DFT results

Formula, Symmetry, Method, Remark, Result
CuAl2Sn2As5, C2, DFT-r2SCAN, -, unit cell volume 487.8 Å³; number of formula units Z 2
CsInSnCl6, "P2_1/c, monoclinic", HSEsol, -, unit cell volume 1088 Å³; number of atoms in the cell 36; volume per atom 30.23 Å³
TaMo, "Cmmm, orthorhombic", DFT-r2SCAN, -, volume of the conventional unit cell (Z = 2) 66.99 Å³
Sc2Ge, "P6_3/mmc, hexagonal", DFT-HSE06, -, unit-cell volume (6 atoms) 117.6 Å³
Bi3IBr, "C2/m, monoclinic", r2SCAN+rVV10, -, cell volume V 740.2 Å³; number of formula units Z 4
NaInSeTe, "C2/m, monoclinic", PET-OMAD-S (machine-learned potential), -, unit cell volume (Z = 4) 440.4 Å³
V2Ta2Mo3, C2/m, DFT-r2SCAN, -, conventional cell volume 219.4 Å³; number of atoms in the cell 14
Co2Pd2Fe, I4mm, DFT-r2SCAN, doubtful: it relaxed to a cell whose proportions differ from the given one's by over 8%, unit cell volume (10 atoms) 128.7 Å³; volume per atom 12.87 Å³